Simulation summary

1. Sr2CrO3Cl (space group P4/nmm, No. 129): harmonic phonons (r2SCAN+U, with PBEsol+U's Born charges) upper limit over lower limit of the lowest-frequency gap in the r2SCAN+U phonon spectrum (set to 1 without a gap) 1.07, zero-point vibrational energy (ZPVE) calculated with r2SCAN+U 51.1 meV atom⁻¹, lattice vibrational entropy at 298 K from r²SCAN+U harmonic phonons 172.2 J/(mol K), phonon heat capacity at 298 K in the harmonic approximation (r2SCAN+U) 147.0 J/(mol K)
2. Zr6Sn2O (space group P4/mnc): r²SCAN ΔE_hull 120 meV atom⁻¹, cohesive energy per atom 5.76 eV per atom, density of states at the Fermi energy 0.54 per eV per atom, bare electronic specific heat coefficient γ 11.52 mJ/(mol K²), calculated density 7.36 g/cc, formation energy per atom including spin-orbit coupling -0.927 eV per atom
3. Ti2FeRu4RhB2 (space group P2/m): r²SCAN ΔE_hull 0.0 meV atom⁻¹, cohesive energy per atom 6.29 eV per atom, density of states at the Fermi energy 0.38 per eV per atom, bare electronic specific heat coefficient γ 8.9 mJ/(mol K²), calculated density 9.13 g/cc
4. La3Cu4Ag2 (space group C2/m, No. 12): r²SCAN ΔE_hull 22 meV atom⁻¹, cohesive energy per atom 3.89 eV per atom, density of states at the Fermi energy 0.63 per eV per atom, bare electronic specific heat coefficient γ 13.32 mJ/(mol K²), calculated density 7.40 g/cc
5. MgSnO3 (space group R3c): r²SCAN heat capacity at constant volume (50 K) 7.5 J/(mol K), heat capacity at constant volume (100 K) 29.0 J/(mol K), heat capacity at constant volume (200 K) 70.0 J/(mol K), heat capacity at constant volume (298 K) 92.5 J/(mol K), heat capacity at constant volume (600 K) 115.0 J/(mol K), heat capacity at constant volume (1000 K) 121.0 J/(mol K)
6. Ba2Cu4GaGe3 (space group P-4m2, No. 115): r²SCAN ΔE_hull 102 meV atom⁻¹, cohesive energy per atom 3.71 eV per atom, density of states at the Fermi energy 0.48 per eV per atom, bare electronic specific heat coefficient γ 11.3 mJ/(mol K²), calculated density 6.77 g/cc
7. Ni5Ag4 (space group I4/mmm, No. 139), on the lattice of Pd5Ag4: PBEsol+DMFT electronic specific heat coefficient 134.46 mJ/(mol K²)
8. amorphous Co17Fe67P11W5 alloy: r²SCAN (remark: a learned potential made the glass; some cells are partly ordered) vibrational entropy (300 K) 3.52 k_B per atom, vibrational zero-point energy 38.0 meV atom⁻¹
9. Nb2VW (space group P4/mmm, No. 123): r²SCAN ΔE_hull 58 meV atom⁻¹, cohesive energy per atom 6.38 eV per atom, density of states at the Fermi energy 0.82 per eV per atom, bare electronic specific heat coefficient γ 7.76 mJ/(mol K²), calculated density 10.55 g/cc, formation energy per atom including spin-orbit coupling 0.001 eV per atom
10. Ni3Pt2Au (space group P4/mmm, No. 123): r²SCAN ΔE_hull 52 meV atom⁻¹, cohesive energy per atom 4.83 eV per atom, density of states at the Fermi energy 1.06 per eV per atom, bare electronic specific heat coefficient γ 15.00 mJ/(mol K²), calculated density 15.74 g/cc, formation energy per atom including spin-orbit coupling -0.047 eV per atom
11. MgZr3Al (space group Cmcm, No. 63): r²SCAN ΔE_hull 86 meV atom⁻¹, cohesive energy per atom 4.64 eV per atom, density of states at the Fermi energy 0.71 per eV per atom, bare electronic specific heat coefficient γ 8.40 mJ/(mol K²), calculated density 5.03 g/cc
12. La5YSn3 (space group P6_3/mcm, No. 193): r²SCAN ΔE_hull 59 meV atom⁻¹, cohesive energy per atom 4.42 eV per atom, density of states at the Fermi energy 0.67 per eV per atom, bare electronic specific heat coefficient γ 14.31 mJ/(mol K²), calculated density 6.58 g/cc, formation energy per atom including spin-orbit coupling -0.697 eV per atom
13. LiPd (space group P-6m2, No. 187): r²SCAN heat capacity at constant volume (50 K) 11.0 J/(mol K), heat capacity at constant volume (100 K) 24.6 J/(mol K), heat capacity at constant volume (200 K) 38.8 J/(mol K), heat capacity at constant volume (298 K) 44.0 J/(mol K), heat capacity at constant volume (600 K) 48.2 J/(mol K), heat capacity at constant volume (1000 K) 49.4 J/(mol K)
14. Co3Zn (space group P4/mmm, No. 123): PBEsol+DMFT electronic specific heat coefficient 63.16 mJ/(mol K²)
15. CaRuO3 (space group Cmcm): PET-OMAD-S (machine-learned potential) lowest zone-center optical phonon frequency (negative if imaginary) 105.7 cm-1, mean linear thermal expansivity at 300 K 9.232 ppm/K, heat-capacity-weighted average of the mode Grüneisen parameters at 300 K 1.520, heat capacity at constant pressure (300 K) 100.40 J/(mol K), entropy at 298.15 K 94.80 J/(mol K)
16. Ta3TiC4 (space group Pmmm, No. 47): PBEsol+DMFT electronic specific heat coefficient 6.824 mJ/(mol K²)
17. Ni3IrSi2 (space group Pmc2_1, No. 26): r²SCAN ΔE_hull 0.0 meV atom⁻¹, cohesive energy per atom 5.62 eV per atom, density of states at the Fermi energy 0.27 per eV per atom, bare electronic specific heat coefficient γ 3.78 mJ/(mol K²), calculated density 10.16 g/cc, formation energy per atom including spin-orbit coupling -0.545 eV per atom
18. GdBi2O4Br (space group P4/mmm, No. 123): r²SCAN entropy of lattice vibrations at 50 K 30.4 J/(mol K), entropy of lattice vibrations at 100 K 81.6 J/(mol K), entropy of lattice vibrations at 200 K 167.2 J/(mol K), entropy of lattice vibrations at 298 K 231.2 J/(mol K), entropy of lattice vibrations at 600 K 360.0 J/(mol K), entropy of lattice vibrations at 1000 K 459.2 J/(mol K)
19. MoCu3 (space group P3): PET-MAD, harmonic, at constant volume, on a structure that the potential relaxed and DFT didn't harmonic heat capacity at 298 K by a learned potential 94.4 J/(mol K)
20. Nd3Tl (space group Pm-3m, No. 221): r²SCAN ΔE_hull 11 meV atom⁻¹, density of states at the Fermi energy 0.92 per eV per atom, bare electronic specific heat coefficient γ 8.64 mJ/(mol K²), calculated density 8.53 g/cc, net magnetisation without the 4f contribution 1.22 μB per formula unit, formation energy per atom including spin-orbit coupling -0.309 eV per atom
21. CaLaPd5Sn2 (space group P4/mmm, No. 123): r²SCAN ΔE_hull 90 meV atom⁻¹, cohesive energy per atom 4.38 eV per atom, density of states at the Fermi energy 0.40 per eV per atom, bare electronic specific heat coefficient γ 8.46 mJ/(mol K²), calculated density 8.37 g/cc, formation energy per atom including spin-orbit coupling -0.710 eV per atom
22. LuCo2Ge2 (space group I4/mmm, No. 139), -3% uniaxial strain along [001]: PBEsol+DMFT electronic specific heat coefficient 11.575 mJ/(mol K²)
23. VNbWC3 (space group I4mm, No. 107), +0.5% uniaxial strain along [100]: PBEsol+DMFT electronic specific heat coefficient 7.860 mJ/(mol K²)
24. Ta5Ga2Sb (space group Fmmm, No. 69): r²SCAN ΔE_hull 29 meV atom⁻¹, cohesive energy per atom 6.27 eV per atom, density of states at the Fermi energy 0.52 per eV per atom, bare electronic specific heat coefficient γ 9.84 mJ/(mol K²), calculated density 14 g/cc, formation energy per atom including spin-orbit coupling -0.281 eV per atom
25. Ba3Au4Zn7 (space group C2/m, No. 12): r²SCAN ΔE_hull 64 meV atom⁻¹, cohesive energy per atom 2.58 eV per atom, density of states at the Fermi energy 0.44 per eV per atom, bare electronic specific heat coefficient γ 14.4 mJ/(mol K²), calculated density 8.71 g/cc, formation energy per atom including spin-orbit coupling -0.435 eV per atom
26. OsTeSe (space group P2_13, No. 198), element: Te: a learned potential, harmonic, on a structure that the potential relaxed and DFT didn't upper-to-lower edge frequency ratio of the lowest phonon band gap (machine-learning potential, 1 if no gap) 1.12, zero-point vibrational energy (ZPVE) from a machine-learning interatomic potential 33.9 meV atom⁻¹, S_vib (298 K, MLIP) 91.2 J/(mol K), average vibrational frequency of Te from a machine-learning potential 176 cm-1, 1D u_rms (Te, 298 K, ML potential) 0.055 Å
27. La2Zn3Ga5 (space group P-4m2, No. 115): r²SCAN ΔE_hull 30 meV atom⁻¹, cohesive energy per atom 3.21 eV per atom, density of states at the Fermi energy 0.28 per eV per atom, bare electronic specific heat coefficient γ 6.5 mJ/(mol K²), calculated density 6.93 g/cc
28. V8Co (space group I4/mmm, No. 139): PBEsol+DMFT at 600 K with a fixed double counting DMFT magnetic-ion character of the band-edge states (lesser of the two edge values, 0 if there is no gap or a broad band defines it) 0.00 %, electronic heat capacity coefficient by DMFT 33.12 mJ/(mol K²)
29. TiBi2 (space group I4/mcm, No. 140), (101)-oriented surface, 4.5 Å film: PBEsol+DMFT electronic specific heat coefficient 11.988 mJ/(mol K²)
30. In2AlP3 (space group I-4m2, No. 119): r²SCAN entropy of lattice vibrations at 50 K 18.6 J/(mol K), entropy of lattice vibrations at 100 K 53.4 J/(mol K), entropy of lattice vibrations at 200 K 117.6 J/(mol K), entropy of lattice vibrations at 298 K 166.8 J/(mol K), entropy of lattice vibrations at 600 K 264.6 J/(mol K), entropy of lattice vibrations at 1000 K 339.0 J/(mol K)
31. Ca2Pd3Sb (space group R-3m, No. 166): r²SCAN ΔE_hull 39 meV atom⁻¹, cohesive energy per atom 3.99 eV per atom, density of states at the Fermi energy 0.41 per eV per atom, bare electronic specific heat coefficient γ 5.82 mJ/(mol K²), calculated density 7.13 g/cc, formation energy per atom including spin-orbit coupling -0.820 eV per atom
32. ScPt5Ge (space group P4/mmm, No. 123): r2SCAN, harmonic edge wavenumber ratio ν_high/ν_low for the first gap in the r2SCAN lattice vibration spectrum (1 in the absence of a gap) 1.1, phonon zero-point energy computed with the r2SCAN functional 27.1 meV atom⁻¹, vibrational contribution to the entropy at 298 K using the r²SCAN functional 256.2 J/(mol K)